Ag6SbPSe6 in R3 was studied in PBEsol, where its theoretical smallest direct gap equals 1.071 eV.
rhombohedral Ti6GaC in No. 148 was studied in r²SCAN, where its net magnetic moment equals 0.13 μB per atom.
Within r²SCAN, hexagonal Al2(HPO3)3 in No. 176 (at 300 kelvin) is found to have a median free path (heat carriers) of 46 nm, a median speed (heat carriers) of 3.5 km/s and a median lifetime (heat carriers) of 10 ps.
Electron carriers in trigonal Ca4Ta2O9 in No. 165 was studied in r2SCAN with spin–orbit coupling (remark: The electrons are so heavy that they may hop rather than move in bands, which the calculation assumes), where its Seebeck coefficient at 600 K (doping 1e+18 per cm³) equals -829 μV/K, its Seebeck coefficient at 600 K (doping 1e+19 per cm³) equals -631 μV/K, its Seebeck coefficient at 600 K (doping 1e+20 per cm³) equals -433 μV/K and its Seebeck coefficient at 600 K (doping 1e+21 per cm³) equals -235 μV/K.
cubic AlSb (110) on a tetragonal InGaSb2 (112) [zincblende (110)] substrate was studied in r2SCAN+rVV10 with HSE06 band edges (remark: not checked against measurements), where its valence offset (film less substrate) equals -0.62 eV and its conduction offset (film less substrate) equals 0.82 eV.
triclinic C4H12F6N10Si in No. 2 was studied in r2SCAN+rVV10 shifted to the HSE06 gap, where its onset of direct absorption at 1 per μm equals 5.77 eV, its theoretical onset above band gap equals 0.30 eV, its onset of direct absorption at 10 per μm equals 5.83 eV, its direct absorption at 589 nm equals 0.00 per μm and its efficiency of an ideal solar cell 0.5 μm thick by direct absorption equals 0.0 %.
orthorhombic PrRhSi2 in No. 63 was studied in r²SCAN, where its elastic constant (C11) equals 185 GPa, its elastic constant (C12) equals 84.7 GPa, its elastic constant (C13) equals 81.6 GPa, its elastic constant (C22) equals 221 GPa, its elastic constant (C23) equals 101 GPa and its elastic constant (C33) equals 190 GPa.
a (111)-oriented monoclinic Au4In surface in No. 12 (Au4In termination above Au4In) was studied in r²SCAN, where its tensile surface stress averaged over directions equals 3.1 N/m.
orthorhombic Sr4Cu3Ag in No. 25 was studied in r²SCAN, where its field gradient Vzz (Ag) equals 6.17 ×10²¹ V/m² and its field gradient's asymmetry (Ag) equals 0.59.
orthorhombic Mg2CrO2(BO3) in No. 55 was studied in r2SCAN+U, where its shear modulus equals 99.1 GPa, its Young's modulus equals 250 GPa, its Poisson ratio equals 0.26, its density equals 3.78 g/cm³, its hydrostatic bulk modulus equals 173 GPa and its universal anisotropy index equals 0.85.
Within r2SCAN+U, the (001) surface of Sr2NiWO6 in I4/m (ending in Sr2O2 over NiWO4, from the bulk band edges) is found to have a surface electron affinity of 0.93 eV.
Within r2SCAN+rVV10, trigonal Ge2Sb2Se5 in No. 164 (at 300 kelvin) is found to have a frequency below which heat is carried (50%) of 51 cm-1 and a frequency below which heat is carried (90%) of 95 cm-1.